{"formula": "LaSeO3H", "sg": "P21/m", "xc": "PBEsol", "volume of the unit cell (12 atoms) [Å³]": 222.6, "volume per atom [Å³]": 18.55}
{"formula": "As1 Hf2 Zr2", "sg": "No. 164", "xc": "r2SCAN", "unit cell volume (5 atoms) [Å³]": 111.3, "volume per atom [Å³]": 22.25}
{"formula": "VClBr3", "sg": "Pmn21", "xc": "rVV10", "conventional cell volume (10 atoms) [Å³]": 313.6}
{"formula": "Cu1 Ga5 Te8", "sg": "No. 111", "xc": "r2SCAN", "conventional cell volume [Å³]": 425.7, "number of atoms in the cell": 14}
{"formula": "ZnSiN2", "sg": "Ima2", "xc": "PET-MAD-S 1.6 (machine-learned potential)", "unit-cell volume (Z = 4) [Å³]": 187.4}
{"formula": "Ag1 Cs3 K2 Sb2", "sg": "No. 166", "xc": "OFR2", "cell volume (hexagonal axes) [Å³]": 960.7, "number of formula units Z": 3}
{"formula": "Cd8 Nb5 O28 Ru3", "sg": "No. 5", "xc": "r2SCAN", "conventional cell volume [Å³]": 1093, "number of formula units Z": 2, "volume per atom [Å³]": 12.42}
{"formula": "Al1 Nb1 O6 Pb1 Sr1", "sg": "No. 216", "xc": "OFR2", "conventional cell volume [Å³]": 474.6, "number of atoms in the cell": 40, "volume per atom [Å³]": 11.87}